Computed values

Compound, Symmetry, Case, Functional, Remark, Result, measured
Ba2Ag3In2, Cmcm, -, r2SCAN meta-GGA, -, elastic constant (C11) 64.1 GPa; elastic constant (C12) 27.3 GPa; elastic constant (C13) 35.8 GPa; elastic constant (C22) 64.7 GPa; elastic constant (C23) 23.6 GPa; elastic constant (C33) 62.2 GPa, -
MgZr2C, P63/mmc, -, r2SCAN meta-GGA, -, bulk modulus 92 GPa, -
CaYbH2Cl2, P4mm, at 600 K, r2SCAN meta-GGA, -, lattice thermal conductivity (a) 1.8 W/(m K); lattice thermal conductivity (b) 1.8 W/(m K); lattice thermal conductivity (c) 0.57 W/(m K), -
PbCd5S3Se3, Cm, "neutral S vacancy (next to 4 Cd), 36-atom cell", HSE06 hybrid DFT, -, theoretical widest gap near the Fermi level 2.103 eV; theoretical gap between filled and empty levels 2.103 eV, -
MnFe(PO4)2, Pmn21, "(100) face, terminated by 2 O over MnFeP2O4", r2SCAN+U, -, surface energy 0.41 J/m², -
Cs5SbSe4Br2, Amm2, -, r2SCAN+rVV10, -, "electrons per atom (filled shells, Cs 5p) 6.0; band centre from the valence band top (filled shells, Cs 5p) -7.84 eV; electrons per atom (filled shells, Sb 5s) 1.4; band centre from the valence band top (filled shells, Sb 5s) -9.86 eV; electrons per atom (filled shells, Sb 5p) 2.6; electrons per atom (filled shells, Se 4p) 4.9", -
cubic LaPd3 (100)/tetragonal Mo2B (211), -, -, r2SCAN+rVV10, -, work of separation 4.07 J/m²; shortest distance across 2.20 Å; contact potential 0.04 eV, -
hexagonal Ru (0001)/cubic Ir (111), -, -, r2SCAN+rVV10, -, work of separation 6.31 J/m²; shortest distance across 2.66 Å; contact potential -0.512 eV, -
Ag16Cd7FeSi8O32, C2, -, r2SCAN meta-GGA, -, volume 13.3 Å³ per atom, -
AuAg2In, I-4m2, "(100) face, d_slab = 8.3 Å", WC, doubtful: it includes the strain energy of another functional's geometry, surface energy 1.12 J/m², -
cubic Mg3P2 (100)/tetragonal Cu2ZnGeS4 (001) junction, -, -, r2SCAN+rVV10 with HSE06 band edges, -, valence offset (film less substrate) -0.44 eV; conduction offset (film less substrate) 0.13 eV, -
La3Zn2In4, C2/m, -, r2SCAN meta-GGA, -, log moment slope with log volume -3.84; hydrostatic bulk modulus 54.9 GPa, -
LaAg5F8, I-4m2, electrons, HSE06 + spin-orbit coupling, -, Seebeck coefficient at 900 K (doping 1e+18 per cm³) -559 μV/K; Seebeck coefficient at 900 K (doping 1e+19 per cm³) -362 μV/K; Seebeck coefficient at 900 K (doping 1e+20 per cm³) -176 μV/K, -
InAl7As8, Pmm2, "neutral As vacancy (site 5 of 6), 32-atom cell", B3PW91, -, theoretical gap between filled and empty levels 0.000 eV; largest spin moment on one atom 0.061 μB, -
Zn6VO4(PO4)3, P1, negative charge carriers (e⁻), r2SCAN + spin-orbit coupling, "The electrons are so heavy that they may hop rather than move in bands, which the calculation assumes", highest power factor over relaxation time (300 K) 4.4 ×10¹⁰ W/(m K² s); highest power factor over relaxation time (600 K) 4.0 ×10¹⁰ W/(m K² s); highest power factor over relaxation time (900 K) 3.1 ×10¹⁰ W/(m K² s), -
CsCuO, Cmcm, temperature: 300, Boltzmann equation in the hybrid HSE06, -, "mean width of the phonons, as a share of their frequency, at 300 K by the Boltzmann equation in HSE06 8.83 %", -
Ca2AuAl7, P-4m2, -, DFT (PBEsol), -, lowest optical phonon at the zone centre (negative if imaginary) 51.28 cm⁻¹; resistivity from phonons at 300 K (in the basal plane) 10.41 μΩ cm; resistivity from phonons at 300 K (along c) 77.42 μΩ cm; electron-phonon coupling constant λ 0.193; electrons' mean free path at 300 K 17.02 nm, -
rutile VO2, P42/mnm, -, r2SCAN+U shifted to the HSE06 gap, -, refractive index at long wavelengths 2.75; electronic permittivity 7.58; refractive index at 589 nm 3.30; birefringence at long wavelengths 0.153; birefringence at 589 nm 0.445; onset of direct absorption at 1 per μm 2.10 eV, "electronic permittivity 9 (rutile, along c, 353 K, metallic phase, free-carrier contribution excluded, infrared lattice modes); VO2 (P42/mnm): refractive index 2.16 (film, at 1540 nm, metallic state, above the transition near 61 C, spectroscopic ellipsometry)"
BaCa2MgPt, P4/mmm, -, r2SCAN meta-GGA, -, plasma frequency 3.11 eV; rms Fermi velocity 5.33 ×10⁵ m/s; resistivity times mean free path 28.2 ×10⁻¹⁶ Ω m²; lowest plasma frequency 2.91 eV; highest plasma frequency 3.48 eV; resistivity times mean free path along best axis 23.7 ×10⁻¹⁶ Ω m², -
Hf2NiPtCu2Al2, P-4m2, -, r2SCAN meta-GGA, -, field gradient's asymmetry (Hf) 0.85; field gradient Vzz (Ni) 0.31 ×10²¹ V/m²; field gradient's asymmetry (Ni) 0.00, -
KTlBe2F8, C2/m, -, r2SCAN + spin-orbit coupling, -, valence spin splitting 0.00 meV; valence spin splitting coefficient α 0.00 eV Å; conduction spin splitting 0.00 meV; conduction spin splitting coefficient α 0.00 eV Å, -
SrPdP2O7, Imma, negative charge carriers (e⁻), HSE06 + spin-orbit coupling, "The electrons are so heavy that they may hop rather than move in bands, which the calculation assumes", Seebeck coefficient at 600 K (doping 1e+18 per cm³) -742 μV/K; Seebeck coefficient at 600 K (doping 1e+19 per cm³) -543 μV/K; Seebeck coefficient at 600 K (doping 1e+20 per cm³) -345 μV/K; Seebeck coefficient at 600 K (doping 1e+21 per cm³) -144 μV/K, -
Bi2MgO5, Pbca, -, r2SCAN meta-GGA, -, energy above hull 34 meV/atom; cohesive energy 4.10 eV/atom; density 7.77 g/cm³; formation energy with spin-orbit coupling -1.423 eV/atom, -
SnPbGe3Si, Cc, -, r2SCAN meta-GGA, -, density of states within about 0.4 eV of the Fermi level 0.058 states/eV per atom; energy relative to the Cm order with 71% unlike pairs 0.220 meV/atom, -